- C6H34B20N2O2 (P-1): r²SCAN+rVV10 cell volume (64 atoms) 556.8 Å³
- Fe6 Ga1 Mn1 O18 Sc4 (P2_1/c): r²SCAN+U+rVV10 unit cell volume 649.8 Å³, number of atoms in the cell 60